Calculated properties

formula, space group, theory, unit cell volume [Å³], number of atoms in the cell
InAl3P3Sb, Pmm2, r2SCAN, 190.4, 8